Simulation summary

LaY2Cu2Ga2 intermetallic in R-3m by r²SCAN (remark: metallic, and in good metals electrons carry most of the heat) -> bulk over shear modulus 1.76, longitudinal sound speed 4.24 km/s, transverse sound speed 2.41 km/s, mean sound speed 2.68 km/s, Debye temperature 281 K, minimum lattice thermal conductivity 0.63 W/(m K)